First-principles data

Compound & Space group & Functional & Remark & Result \\
\hline
CdSnAsSb & R3m, no. 160 & PET-OMat-S (machine-learned potential) & - & volume of the unit cell (hexagonal axes) 395.6 Å³; number of atoms in the cell 12 \\
ScNbB2 & Pmc21 & MACE-MPA-0 (machine-learned potential) & - & volume of the unit cell 97.70 Å³; number of atoms in the cell 8; volume per atom 12.21 Å³ \\
NaMnAsO4 & Pnma & DFT (PBE) & not the ground state & unit cell volume (28 atoms) 369.7 Å³ \\
Sn₇C & Cm, no. 8 & DFT-LDA & - & cell volume 443.3 Å³; number of formula units Z 2 \\
Mg4InSn & P4/mmm & DFT (PBEsol) & - & unit cell volume 153.7 Å³; number of formula units Z 1; volume per atom 25.62 Å³ \\
CdGa₂Se₄ & P4̄2m, no. 111 & PBEsol+D3(BJ) & - & unit-cell volume 170.2 Å³; number of formula units Z 1 \\
Sn₄C₂AsSe & Amm2, no. 38 & SevenNet-0 (machine-learned potential) & - & unit cell volume 313.6 Å³; number of atoms in the cell 16; volume per atom 19.60 Å³ \\
GaB₃N₂P₂ & Pmm2, no. 25 & GFN1-xTB (tight binding) & - & cell volume (Z = 1) 122.6 Å³ \\
TaMoN₂ & C2/m, no. 12 & PET-MAD-S 1.6 (machine-learned potential) & - & unit-cell volume (24 atoms) 250.1 Å³ \\
CaCu2SiSe4 & I222 & DFT (PBEsol) & - & unit cell volume (16 atoms) 337.1 Å³; volume per atom 21.07 Å³ \\
Cs₃Ga₆Ge₇As₄ & F4̄3m, no. 216 & r2SCAN+rVV10 & - & cell volume V 3910 Å³; number of formula units Z 8; volume per atom 24.44 Å³ \\
PtCu5In4 & P3m1 & MACE-MPA-0 (machine-learned potential) & - & unit cell volume 180.6 Å³; number of atoms in the cell 10; volume per atom 18.06 Å³ \\
Li3BN2 & P21/c & HSE06 hybrid DFT & - & volume of the unit cell 222.0 Å³; number of atoms in the cell 24; volume per atom 9.250 Å³ \\
PbCdS₂O₆ & Pm, no. 6 & DFT (PBEsol) & - & unit cell volume 134.6 Å³; number of formula units Z 1 \\
CsYSTe & R3m & r2SCAN meta-GGA & - & conventional cell volume (hexagonal axes) 408.6 Å³; number of formula units Z 3; volume per atom 34.05 Å³ \\
Bi₁₄CrO₂₄ & P1, no. 1 & r2SCAN meta-GGA & - & unit cell volume (Z = 1) 654.4 Å³ \\